Calculated properties

According to r²SCAN, O12 Pd3 Rh4 Sr1 in Im-3 has an optical reflectivity R at 450 nm of 41 %, an optical reflectivity R at 550 nm of 33 %, an optical reflectivity R at 633 nm of 32 % and an optical reflectivity R at 650 nm of 32 %.
According to r²SCAN, Be1 Cd2 Se2 Te1 in P3m1 has an elastic Debye temperature θ_D of 215.2 K.
At the r2SCAN with HSE06 band edges level, Se replacing P (Se_P) in Fe1 P4 Si4 in P1 (site 1a at 0.16 0.01 0.31, in the growth that favours it most) shows a midgap formation energy of 0.78 eV.
At the r²SCAN level, Sn substituting for As in GaAs in P42/mnm (1 in 16) shows a cell length a of 6.945 angstrom, a unit cell dimension c of 4.046 angstrom, a ⟨d_NN⟩ (dopant site, 4-fold coordination) of 2.581 angstrom and a volume change per atom of 1.615 %.
At the r²SCAN level, F2 K4 O1 in Pbam shows an electron effective mass along the a axis of 0.51 m_e, an electron effective mass along the c axis of 0.54 m_e and a m_e* along b of 0.54 m_e.
At the r²SCAN level, rock-salt HfC in Fm-3m shows a Hf 5d orbital occupancy per atom of 2.8, a C 2p orbital occupancy per atom of 3.4 and a band center ε_2p − E_F of occupied C states of -2.85 eV.
At the r2SCAN+U+rVV10 level, Cl5 Mn2 Rb1 in Cmcm shows a m_e* along b of 5.1 m_e and an electron effective mass along the a axis of 5.4 m_e.
At the SG4 level, Fr2RbH3 in I4/mmm (-1% biaxial strain in the (100) plane) shows a calculated direct band gap of 1.937 eV.
At the r²SCAN level, Au1 Cr1 S2 in R-3m shows a modulus of rigidity (G) of 32.4 GPa, a modulus of elasticity in tension of 86.5 GPa, a lateral contraction ratio ν of 0.34, a density of 6.74 g/cm³, an incompressibility K of 75.9 GPa and an elastic anisotropy index Aᵁ of 2.8.
According to BEEF-vdW, Ba replacing Sr (Ba_Sr) (3-fold site) in Ag1 Sr2 in C2/m (1 in 24) has a mean density of states in a window of roughly ±0.4 eV centred on E_F of 0.878 states/eV per atom.
At the HSE06 + SOC level, p-type conduction in ordered Ba0.25Sr0.75TiO3 in I4mm shows a peak τ-scaled power factor σS²/τ at 300 K of 19 ×10¹⁰ W/(m K² s), a peak τ-scaled power factor σS²/τ at 600 K of 51 ×10¹⁰ W/(m K² s) and a peak τ-scaled power factor σS²/τ at 900 K of 75 ×10¹⁰ W/(m K² s).
At the r²SCAN level, CaIr2 in P63/mmc shows a maximum ρλ over the transport axes of 12.4 ×10⁻¹⁶ Ω m².